## Ag2P3 (space group C2/m, No. 12), P vacancy defect (VP), 8j, frac. coords. 0.17 0.38 0.68
DD-RSH-CAM results
remark: further charges may be stable
ε(+/-) − E_v: 0.78 eV
E_c − ε(+/-): 0.31 eV

## GaNbO6Sr2 (space group I4/m, No. 87), Ga vacancy defect (VGa)
r2SCAN with HSE06 band edges results
ε(+/3-) − E_v: 1.27 eV
E_c − ε(+/3-): 3.69 eV

## InO6Y3 (space group R-3, No. 148), Mg-on-Y substitution (MgY)
r2SCAN with HSE06 band edges results
remark: further charges may be stable
ε(0/-) − E_v: 1.19 eV
E_c − ε(0/-): 4.01 eV

## Ca3Ge4 (space group P6_3/m, No. 176), Sb-on-Ge substitution (SbGe), 12i Wyckoff site with reduced coordinates (0.09, 0.35, 0.1)
HSE06 results
ε(+/0) − E_v: 0.68 eV
E_c − ε(+/0): 0.01 eV

## Al2Cs3Sb3 (space group P2_1/m, No. 11), Ba-on-Cs substitution (BaCs), 2e Wyckoff site, (x, y, z) = (0.96, 0.25, 0.6)
r2SCAN+rVV10 with HSE06 band edges results
remark: further charges may be stable
ε(+/0) − E_v: 1.21 eV
E_c − ε(+/0): 0.05 eV

## AsMgPSi (space group Cc, No. 9), C-on-As substitution (CAs)
r2SCAN with HSE06 band edges results
remark: further charges may be stable
ε(0/-) − E_v: 0.15 eV
E_c − ε(0/-): 1.72 eV

## B4WY (space group Pbam, No. 55), W vacancy defect (VW)
r2SCAN with HSE06 band edges results
remark: further charges may be stable
ε(-/2-) − E_v: 0.10 eV
E_c − ε(-/2-): 0.33 eV

## RbTi2Br9 (space group P2/c), Ga on Ti's site
HSE06 results
ε(0/-) − E_v: 1.04 eV
E_c − ε(0/-): 1.65 eV